DFT results

trigonal In9 Mo2 S4 (P-3m1), wavelength: 633, thickness: 10 | r2SCAN+rVV10 | least plasma energy over polarisations 1.03 eV | reflectance at 633 nm 82 % | plasmonic quality −ε1/ε2 at 633 nm 1.65 | lightness L* 89 | redness a* 5 | yellowness b* 4
tetragonal zirconium silicon sulfide (P4/nmm), wavelength: 827, thickness: 10 | DFT (r2SCAN) | least plasma energy over polarisations 1.07 eV | ratio of the second-greatest to the greatest of the three principal plasma energies 1 | reflectance at 827 nm 45 % | plasmonic quality −ε1/ε2 at 827 nm 0.00 | lightness L* 73 | redness a* -1
trigonal Hf1 I2 Si1 Zr1 (P3m1) | r2SCAN+rVV10 | least plasma energy over polarisations 0.56 eV | share of sunlight that a flat surface absorbs 60 % | plasmonic quality −ε1/ε2 at 633 nm 0.00 | reflectance at 633 nm 23 %
hexagonal Ca1 Cu1 Si1 (P-6m2) | DFT (r2SCAN) | least plasma energy over polarisations 3.83 eV | share of sunlight that a flat surface absorbs 40 % | plasmonic quality −ε1/ε2 at 555 nm 0.63 | reflectance at 555 nm 67 % | contrast of the reflectance between polarisations at 555 nm 36 points
hexagonal Nb1 S2 Sn1 (P-6m2) | DFT (r2SCAN) | least plasma energy over polarisations 2.18 eV | share of sunlight that a flat surface absorbs 50 % | plasmonic quality −ε1/ε2 at 633 nm 0.00 | reflectance at 633 nm 44 %
NiAlSi (F-43m) | DFT (r2SCAN) | least plasma energy over polarisations 7.35 eV | share of sunlight that a flat surface absorbs 34 % | plasmonic quality −ε1/ε2 at 532 nm 0.00 | reflectance at 532 nm 25 % | transmittance of daylight through a film 10 nm thick 67 % | contrast of the reflectance between polarisations at 532 nm 0 points
KNa2Bi3 (Pmmm) | r2SCAN+rVV10 | least plasma energy over polarisations 2.83 eV | share of sunlight that a flat surface absorbs 38 % | plasmonic quality −ε1/ε2 at 555 nm 1.16 | reflectance at 555 nm 63 % | contrast of the reflectance between polarisations at 555 nm 75 points